Simulation summary

AuInSe2 (#121), (105) face, outermost layer Se, subsurface Au and In / r2SCAN+rVV10 / filled surface states above valence top: 0.26 eV / tensile surface stress averaged over directions: 0.1 N/m
TaOsSb3 (#116) / r2SCAN / computed least direct gap: 0.25 eV / computed band gap with spin-orbit coupling: 0.00 eV
ThSi2-type yttrium disilicide (#141) / r2SCAN / interband ε2 (0.5 eV): 78 / interband ε2 (0.75 eV): 68 / interband ε2 (1 eV): 52 / interband ε2 (1.25 eV): 39 / interband ε2 (1.5 eV): 29 / interband ε2 (2 eV): 20
TlBaBiBr6 (#163) / r2SCAN+rVV10 / energy above hull: 74 meV/atom / cohesive energy: 3.15 eV/atom / density: 4.82 g/cm³ / formation energy with spin-orbit coupling: -1.307 eV/atom
Mg3ZnO4 (#166) / r2SCAN / mean phonon frequency (Mg): 347 cm-1 / mean phonon frequency (Zn): 179 cm-1 / mean phonon frequency (O): 431 cm-1
Co3Ni (#11) / r2SCAN / shear modulus: 108 GPa / Young's modulus: 280 GPa / Poisson ratio: 0.30 / density: 9.23 g/cm³ / hydrostatic bulk modulus: 228 GPa / universal anisotropy index: 0.16
ScMg3Pd2 (#26) / r2SCAN / mean Bader charge (Sc): 1.55 e / mean Bader charge (Mg): 1.46 e / mean Bader charge (Pd): -2.97 e
wadsleyite (dimagnesium silicate), at a temperature of 600 K / r2SCAN / lattice thermal conductivity: 9.7 W/(m K) / isotopically pure lattice thermal conductivity: 9.7 W/(m K) / lattice thermal conductivity in 100 nm grains: 7.1 W/(m K) / lattice thermal diffusivity: 2.5 mm²/s / isochoric heat capacity: 3.81 MJ/(m³ K) / heat capacity weighted anharmonic linewidth percent of frequency: 1.9
Cu2InBS4 (#82) / Boltzmann equation in r2SCAN / share of the lattice thermal conductivity that is tunnelling between modes at 300 K by the Boltzmann equation in r2SCAN: 3.43 % / ratio of the best direction's lattice thermal conductivity to the worst's at 300 K by the Boltzmann equation in r2SCAN: 1.03 / lattice thermal conductivity in its worst direction at 300 K by the Boltzmann equation in r2SCAN: 4.26 W/(m K) / mean width of the phonons, as a share of their frequency, at 300 K by the Boltzmann equation in r2SCAN: 3.57 % / mean lattice thermal conductivity at 300 K by the Boltzmann equation in r2SCAN: 4.34 W/(m K)
In7Te10 (R32) / r2SCAN+rVV10 / elastic constant (C11): 33.1 GPa / elastic constant (C12): 11.1 GPa / elastic constant (C13): 12.1 GPa / elastic constant (C33): 46.9 GPa / elastic constant (C44): 12.3 GPa / elastic constant (C14): -1.4 GPa
MgCd4S5 (#82) / r2SCAN / electron effective mass: 0.19 m_e
SrPtSn (C2/m) / r2SCAN / interband ε2 (3 eV): 7.1 / interband ε2 (5 eV): 5.9